When TaNb$_2$CrN$_2$ (space group P4/nmm, no. 129) is calculated with MACE-MPA-0 (machine-learned potential), the cell volume is 147.8 Å³, the number of formula units Z is 2 and the volume per atom is 12.32 Å³.